Computed values

Q: What does PBEsol give for Pb3Sn2S5 (Immm)?
A: The conventional cell volume (20 atoms) is 497.7 Å³.

Q: What does r²SCAN give for Mo2IrGe2 (P4/mbm)?
A: The conventional cell volume (10 atoms) is 151.9 Å³.

Task: estimate the CHGNet 0.3.0 (machine-learned potential) result for yttrium niobate (YNbO4) (P2/c).
Answer: conventional cell volume 152.2 Å³ and number of atoms in the cell 12

Q: What does r²SCAN give for OSc2TiZn (P4/mmm)?
A: The conventional cell volume is 77.65 Å³, the number of formula units Z is 1 and the volume per atom is 15.53 Å³.

Task: estimate the HSE06 result for CCrTa (P3m1) (remark: doubtful: the cells may be in different spin or electronic states, so their differences needn't come from the stated change).
Answer: conventional cell volume 34.80 Å³ and number of atoms in the cell 3

Q: What does TM give for Br6MgMo (R-3)?
A: The conventional cell volume (hexagonal axes, 24 atoms) is 632.4 Å³ and the volume per atom is 26.35 Å³.

Task: estimate the LDA result for half-Heusler MgNiSb.
Answer: conventional cell volume (Z = 4) 211.6 Å³

Q: What does r²SCAN give for BeLiN8Sc5V2 (P2/m)?
A: The conventional cell volume is 341.4 Å³ and the number of formula units Z is 2.